formula, symmetry, theory, result
Nb3Ru2CuSn3, Cc, r²SCAN, volume of the conventional unit cell 696.6 Å³; number of atoms in the cell 36
PtIrLaSi2, P4/nmm, r²SCAN, volume of the unit cell 178.6 Å³; number of formula units Z 2; volume per atom 17.86 Å³
Zn2Cd2LaBa, P-3m1, BLYP, volume of the unit cell (Z = 1) 176.5 Å³
SiGeO4, Cmmm, PET-OMat-S (machine-learned potential), conventional cell volume 106.4 Å³; number of formula units Z 2
Ni2PdC2, Cmcm, PBE, volume of the unit cell (Z = 8) 423.2 Å³
Mo2ZnO7, P2_1, r²SCAN, unit cell volume 362.2 Å³; number of formula units Z 2
double perovskite Cs2AgSbBr6, Fm-3m, PET-OMat-S (machine-learned potential), unit cell volume (40 atoms) 1473 Å³
Al4PtCo2, R-3m, LDA, volume of the conventional unit cell (hexagonal axes) 274.4 Å³; number of atoms in the cell 21
Co2RhIr, P3m1, PBEsol, unit cell volume 49.27 Å³; number of formula units Z 1; volume per atom 12.32 Å³
AlZn2Cu5, I4/mmm, r²SCAN, unit-cell volume 196.0 Å³; number of formula units Z 2
AlBN2, Cm, optB88-vdW, volume of the unit cell (Z = 2) 72.69 Å³
VScCl6, C2/c, r2SCAN+U+rVV10, unit cell volume 778.9 Å³; number of atoms in the cell 32; volume per atom 24.34 Å³
Fe8Nb4Ca, P6/mmm, r²SCAN, conventional cell volume 192.4 Å³; number of formula units Z 1
SnCd3S2Se2, P3m1, PBE, unit-cell volume 236.3 Å³; number of formula units Z 1
PdCu3Br8, C2/m, r2SCAN+rVV10, volume of the unit cell 617.0 Å³; number of atoms in the cell 24
ThMn2Na3Se6, C2/m, r²SCAN, unit cell volume 575.3 Å³; number of formula units Z 2; volume per atom 23.97 Å³
Sn3PdRh2Y3, P-62m, r²SCAN, unit cell volume (Z = 1) 190.4 Å³
Ta2ON2, Pnma, r²SCAN, cell volume V 200.0 Å³; number of atoms in the cell 20
NbNi3, R-3m, PET-OMat-S (machine-learned potential), "unit cell volume (hexagonal axes, 36 atoms) 447.1 Å³; volume per atom 12.42 Å³"
IrRhV2, Amm2, r²SCAN, unit cell volume 108.1 Å³; number of atoms in the cell 8
PtRh2Zr3, P4/mmm, HSE06, unit cell volume 107.2 Å³; number of atoms in the cell 6
NbTa2TiO8, Immm, r²SCAN, cell volume V 276.3 Å³; number of formula units Z 2; volume per atom 11.51 Å³
SnIn2MgN4, I-42m, r²SCAN, unit cell volume 236.6 Å³; number of formula units Z 2
RhV4, C2/m, r²SCAN, unit cell volume (Z = 2) 132.3 Å³; volume per atom 13.23 Å³